First-principles data

Task: estimate the DFT (PBEsol) result for Fr2NaInF6 (space group Fm-3m, No. 225).
Answer: unit-cell volume 726.5 Å³ and number of formula units Z 4